| Crystal | Symmetry | Case | Theory | Result |
|---|---|---|---|---|
| AgF2H | R-3m | +2% biaxial strain in the (0001) plane, other dimensions held | PBEsol | mean nearest-neighbour (NN) spacing 1.482 Å; minimum distance from Ag to its nearest neighbors 2.479 Å; longest Ag–X distance (X = first-shell neighbor) 2.479 Å |
| HgMn2Mg3Se6 | P3m1 | on the lattice of Mg3Mn2HgS6 | HSE06 | mean nearest-neighbour (NN) spacing 2.465 Å; ⟨d⟩ from the Se site to its 4 NNs 2.473 Å |
| CuAu3 | Pm-3m | +1.2% shear strain between [110] and [001] | r²SCAN | mean nearest-neighbour (NN) spacing 2.824 Å; minimum distance from Cu to its nearest neighbors 2.824 Å; longest Cu–X distance (X = first-shell neighbor) 2.848 Å |
| CdZnO2 | P-4m2 | on the lattice of MgZnO2 | PBEsol | mean nearest-neighbour (NN) spacing 1.929 Å; ⟨d⟩ from the Cd site to its 4 NNs 2.082 Å |
| BeCdSSe | Pmn21 | +2.4% biaxial strain in the (001) plane, other dimensions held | r²SCAN | mean nearest-neighbour (NN) spacing 2.268 Å; minimum distance from Be to its nearest neighbors 2.105 Å; longest Be–X distance (X = first-shell neighbor) 2.367 Å |
| SnAu2Pd2 | I4/mmm | on the lattice of Pd2Au2Al | r²SCAN | mean nearest-neighbour (NN) spacing 2.737 Å; ⟨d⟩ from the Sn site to its 8 NNs 2.700 Å |
| CuMn4V5 | P4/mmm | on the lattice of Ti5Mn4Cu | r²SCAN | mean nearest-neighbour (NN) spacing 2.561 Å; mean radius of the first coordination shell around the vanadium site 2.721 Å |
| Al3GaInSb5 | Cm | +1.6% biaxial strain in the (001) plane, other dimensions held | r²SCAN | mean nearest-neighbour (NN) spacing 2.710 Å; minimum distance from In to its nearest neighbors 2.824 Å; longest In–X distance (X = first-shell neighbor) 2.861 Å |